Computed values

[r2SCAN meta-GGA] Zn2PtRh (Fm-3m): unscreened plasma energy ħω_pl = 6.0 eV, rms Fermi velocity = 0.80 ×10⁶ m/s, ω_log = 13 meV, coupling-weighted RMS phonon energy = 17 meV, λ⟨ω²⟩ = 27 meV², λ-weighted median phonon energy = 14 meV